r²SCAN+rVV10 predicts that C12H24INaO6 (space group R-3) has a hull distance of 199 meV per atom, an energy of cohesion of 4.22 eV/atom, a ρ of 1.72 g/cm³ and an E_form (SOC) of -0.393 eV/atom. r2SCAN gives Fe2CoAs2P4 (space group P2_1/c) a net magnetic moment μ of 0.00 μ_B/atom. r2SCAN gives Ti2VSb (space group P4_2/mmc) a volume dependence of the magnetic moment, ∂ln m/∂ln V of 1.84 and a K of 122 GPa. LDA predicts that AlBN2 (space group Pmm2) (4 GPa) has a directionally averaged hole effective mass (harmonic mean) of 1.191 m0. MACE-MPA-0 (machine-learned potential) predicts that Ta4NbWC3 (space group P3m1) has a Voigt–Reuss–Hill shear modulus of 104.0 GPa, an isotropic Young's modulus in the Voigt–Reuss–Hill (VRH) scheme of 275.6 GPa, an elastic stiffness c11 of 438.6 GPa, an elastic stiffness c12 of 162.6 GPa, an elastic stiffness c13 of 172.3 GPa and an elastic stiffness c33 of 480.7 GPa. r2SCAN gives RhIr (space group P4/mmm) a rhodium 4d density of states at the Fermi energy per eV per rhodium atom of 1.02 and an iridium 5d density of states at the Fermi energy per eV per iridium atom of 1.01. r²SCAN with HSE06 band edges gives interstitial F in LiTaF6 (space group R-3) a trap level Et − Ev (+1/0) of 1.44 eV, a trap depth Ec − Et (+1/0) of 7.17 eV, a trap level Et − Ev (0/-1) of 3.28 eV and a trap depth Ec − Et (0/-1) of 5.33 eV. HSE06 + spin-orbit coupling gives CB electrons in half-Heusler TaFeSb a highest power factor normalised by the relaxation time at 600 K with a Seebeck coefficient of magnitude no less than 100 microvolts per K of 18 ×10¹⁰ W/(m K² s). DD-RSH-CAM predicts that interstitial H in Sm(SeO3)Cl (space group Pnma) (remark: 4f levels left out) has a trap level Et − Ev (+1/0) of 4.56 eV, a trap depth Ec − Et (+1/0) of 3.37 eV, a trap level Et − Ev (0/-1) of 5.12 eV and a trap depth Ec − Et (0/-1) of 2.82 eV. r²SCAN+rVV10 gives BaSb2O4 (space group C2/m) (at a temperature of 300 K) a frequency below which phonons contribute 50% of κL of 46 cm-1 and a frequency below which phonons contribute 90% of κL of 319 cm-1. r2SCAN predicts that Sr8Pd5Pt (space group I-4) has a 4d-projected electron count per Pd site in the occupied bands of 9.8, a Pd 4d-band center vs. EF (occupied states) of -2.64 eV, a 5d-projected electron count per Pt site in the occupied bands of 9.6 and a Pt 5d-band center vs. EF (occupied states) of -2.72 eV. WC gives CdZn4S4Se (space group I-4m2) a theoretical band gap of 1.42 eV. r2SCAN predicts that LiNH2SO3 (space group Pca2_1) has a modulus of rigidity (G) of 14.0 GPa, a Young's modulus of elasticity of 32.1 GPa, a negative ratio of transverse to axial strain of 0.15, a ρ of 2.02 g/cm³, a K of 15.1 GPa and a universal elastic anisotropy index of 0.81. r²SCAN+U predicts that CsIn2WF8 (space group P-1) has a heat of formation of -2.51 eV/atom. r²SCAN with HSE06 band edges predicts that Nb on Ti's site in BaTi2F10 (space group C2/c) (remark: further charges may be stable) has a trap level Et − Ev (+1/0) of 5.16 eV. r²SCAN+rVV10 predicts that NaAgS5 (space group P2/c) has a hull distance of 60 meV per atom, an energy of cohesion of 3.10 eV/atom and a ρ of 2.98 g/cm³.